DFT results

| formula | symmetry | functional | remark | result |
|---|---|---|---|---|
| TaTiCo6 | Pmm2 | BEEF-vdW | another spin order may be lower | net magnetic moment 4.57 μB per formula unit |
| La$_2$O(CN$_2$)$_2$ | C2/c, no. 15 | DFT-r2SCAN | - | net moment 0.00 μB per formula unit |
| KLaTiO4 | P4/nmm | DFT-HSE06 | - | total magnetic moment per formula unit 0.00 μB |
| YTiO$_3$ | P6$_3$/mmc, no. 194 | DFT-PBE | - | total spin moment per formula unit 0.22 μB |
| CoNi$_5$In$_2$ | I4/mmm, no. 139 | AM05 | another spin order may be lower | total magnetic moment 2.58 μB/formula unit |
| NaMn2InBr6 | C2/c | r²SCAN+U+rVV10 | - | magnetic moment 0.00 μB/formula unit |
| CrSeCl | I4$_1$md, no. 109 | DFT-r2SCAN | - | total spin moment per formula unit 3.0 μB |
| Rb$_2$NaMnO$_4$ | P2$_1$/m, no. 11 | DFT-r2SCAN | - | magnetic moment 2.0 μB per formula unit |
| Hf2OF6 | I4/mmm | DFT-PBE | - | total spin moment 0.00 μB per formula unit |
| rhombohedral nickel subsulphide | - | DFT (LDA) | - | net magnetic moment per formula unit 0.00 μB |
| NaCoGeO$_4$ | P$\bar{6}$, no. 174 | DFT-r2SCAN | - | magnetic moment 0.00 μB per formula unit |
| Li7Si2 | Fm-3m | DFT-r2SCAN | - | magnetic moment per formula unit 0.83 μB |